r2SCAN + SOC gives VNiIrGa in I-4m2, #119 a magnetic hardness parameter of 4.21, an upper limit of the energy product of 10 kJ/m³ and a spin magnetization μ₀M of 0.22 T. r2SCAN + SOC gives MnCu2Au2 in C2/m, #12 a magnetic hardness parameter of 1.33, an upper limit of the energy product of 90 kJ/m³ and a spin magnetization μ₀M of 0.67 T. r2SCAN + SOC predicts that Rh2Pd2Pt3 in C2/m, #12 has a magnetic hardness parameter of 2.70, an upper limit of the energy product of 33 kJ/m³ and a spin magnetization μ₀M of 0.41 T.